Calculated properties

Q: What does HSEsol give for gallium vanadate (P2/c, #13)?
A: The volume of the unit cell is 562.3 Å³, the number of formula units Z is 6 and the volume per atom is 15.62 Å³.